Computed values

KRa2ReO6 (space group P2_1/c) by DFT (r2SCAN) → ΔEf -2.4 eV per atom
HfTi2Zn2Al2 (space group Cm), Cm atomic arrangement with 50% mixed pairs by DFT (r2SCAN) → ΔEf -0.3 eV per atom
Ba2Mg3In5 (space group P-4m2) by DFT (r2SCAN) → ΔEf -0.5 eV per atom
ZrRhAl (space group P-62m) by DFT (LDA) (remark: doubtful: it includes the strain energy of another functional's geometry) → ΔEf -0.9 eV per atom
Al3Te4 (space group R-3m) by r2SCAN+rVV10 → ΔEf -0.4 eV per atom
TiSnTe4 (space group P3m1) by SevenNet-0 (machine-learned potential) (remark: doubtful: it includes the strain energy of another functional's geometry) → ΔEf -0.4 eV per atom
GaSn4Se6 (space group Cc) by r2SCAN+rVV10 → ΔEf -0.4 eV per atom
ZrSe2.25S0.75 (space group P21/m), random alloy by r2SCAN+rVV10 → ΔEf -1.3 eV per atom